Simulation summary

Within r2SCAN+rVV10, CuN$_3$ (No. 141) is found to have a K of 22 GPa. Measurements on CuN3 (I41/a) find a bulk modulus of 23 GPa.
Within r2SCAN, chalcopyrite-type AgFeS$_2$ (101) (terminated by half a plane of S over Fe) is found to have a filled surface-state level above E$_v$ of 0.24 eV, an energy of the lowest unoccupied surface state below the CBM of 0.12 eV and a direction-averaged surface stress (tensile positive) of -0.1 N/m.
Within r2SCAN, Pt substituting for Ni in Mg2NiO4 (Imma) (1 in 4) is found to have a substitution energy of 0.5 eV.
Within r2SCAN, Ti4Fe (I4/m) (remark: metallic, and in good metals electrons carry most of the heat) is found to have a Pugh ratio (K/G) of 2.40, a longitudinal elastic wave velocity (v$_l$) of 5.81 km s⁻¹, a shear sound velocity of 3.01 km s⁻¹, an average sound speed v$_{avg}$ of 3.37 km s⁻¹, a Debye temperature θ$_D$ of 402 K and a minimum lattice thermal conductivity of 1.1 W/m·K.
Within HSE06, Mg4PdPtCu6 (R-3m) (1 + 1 superlattice) is found to have a DOS near E$_F$ (about ±0.4 eV) of 0.212 states/eV per atom.
Within HISS, InAl$_2$NP$_2$ (100) (No. 119) (7.5 Å slab) (remark: doubtful: it includes the strain energy of another functional's geometry) is found to have a specific surface energy of 0.8 J/m2.
Within HSE06, BaLi$_4$Sb$_2$ (No. 166) is found to have a volume per atom of 25 Å3/atom.
V$_2$Au (No. 2) was studied in HISS, where its calculated band gap equals 0.0 eV.